We ran LDA on VMoS4 (space group C2/m) and found that its volume of the conventional unit cell (12 atoms) is 192.9 Å³.
When Cs2Sn2BrCl5 (space group Cm) is calculated with r²SCAN, the unit cell volume is 692.2 Å³, the number of formula units Z is 2 and the volume per atom is 34.61 Å³.